Task: estimate the rigid-ion Morse (force field) result for Sr3SnTi2O9 in P-3m1.
Answer: unit cell volume (Z = 1) 187.7 Å³

Q: What does r²SCAN+rVV10 give for silicon monotelluride (SiTe) in C2/m?
A: The unit cell volume is 249.0 Å³ and the number of formula units Z is 4.

Q: What does PET-MAD-S 1.6 (machine-learned potential) give for Sc3AlInN5 in Cm?
A: The unit cell volume is 219.8 Å³, the number of formula units Z is 2 and the volume per atom is 10.99 Å³.

Task: estimate the vdW-DF2 result for Rb2GeClI3 in Immm.
Answer: unit cell volume 616.3 Å³ and number of formula units Z 2

Q: What does r²SCAN+rVV10 give for Zn3CoTe5 in P3?
A: The unit cell volume (72 atoms) is 1899 Å³ and the volume per atom is 26.38 Å³.

Q: What does r2SCAN meta-GGA give for Pb3S2Se in P-3m1?
A: The unit cell volume is 165.3 Å³, the number of atoms in the cell is 6 and the volume per atom is 27.56 Å³.

Task: estimate the PET-OMat-S (machine-learned potential) result for Sn2Si4GeC in Pm.
Answer: unit cell volume (Z = 1) 170.5 Å³

Q: What does DFT (PBEsol) give for Pb3SSeTe in I4mm?
A: The unit cell volume is 353.0 Å³ and the number of formula units Z is 2.

Q: What does MACE-MPA-0 (machine-learned potential) give for CuInOS in Pmm2?
A: The unit cell volume (4 atoms) is 71.10 Å³ and the volume per atom is 17.77 Å³.

Q: What does r2SCAN meta-GGA give for La3Ru2Zn4 in C2/m?
A: The unit cell volume is 397.8 Å³, the number of atoms in the cell is 18 and the volume per atom is 22.10 Å³.

Task: estimate the DFT (PBEsol) result for niobium tin carbide MAX phase.
Answer: unit cell volume 124.4 Å³, number of atoms in the cell 8 and volume per atom 15.55 Å³

Task: estimate the r2SCAN meta-GGA result for MnNi4 in I4/m.
Answer: unit cell volume 111.1 Å³ and number of formula units Z 2